| Compound | Symmetry | Case | Method | Remark | Result |
|---|---|---|---|---|---|
| CoTl3Br5 | I4/mcm | - | r2SCAN+U+rVV10 | - | energy above hull 0.0 meV/atom; density 6.43 g/cm³; formation energy with spin-orbit coupling -0.804 eV/atom |
| NaHF2 | I4/mcm | valence-band holes | r2SCAN with spin–orbit coupling | - | Seebeck coefficient at 300 K (doping 1e+18 per cm³) 834 μV/K; Seebeck coefficient at 300 K (doping 1e+19 per cm³) 636 μV/K; Seebeck coefficient at 300 K (doping 1e+20 per cm³) 439 μV/K; Seebeck coefficient at 300 K (doping 1e+21 per cm³) 247 μV/K |
| ordered Sc0.125Al0.875N | Cm | silicon substitutional on aluminum (SiAl), Wyckoff site 4b, x = 0.25, y = 0.25, z = 0.5, growth conditions minimizing the defect formation energy | r2SCAN with HSE06 band edges | further charges may be stable | formation energy with Fermi level in mid gap -0.55 eV |
| MoKCs2F6 | Fm-3m | - | r2SCAN+U | - | highest phonon frequency 524 cm-1; mean phonon frequency 191 cm-1; Debye temperature of the mean phonon frequency 367 K; widest phonon gap 189 cm-1; zero point energy 35.6 meV/atom; isochoric specific heat at 298 K 0.438 J/(g K) |
| orthorhombic MgSiN2 | - | - | r2SCAN | - | non-polar reference's energy above the crystal 267 meV/atom |
| Pt impurity at the W site of the WSi2(110)/Si(001) heterointerface | - | 1.12×10¹⁴ cm⁻² | r2SCAN | another sort of site lies lower; an idealized interface; this method failed its lab check | segregation energy (from the interior of WSi2) -2.57 eV; shift of the electron barrier (doped less clean) 0.03 eV |
| BaB5C2N2H3 | Cmc21 | - | HSE06 | - | calculated least direct gap 2.31 eV; calculated band gap with spin-orbit coupling 2.26 eV; density 3.12 g/cm³; energy above competing phases 54 meV/atom |
| TlLuS2 | R-3m | - | r2SCAN | - | volume 25.1 Å³/atom |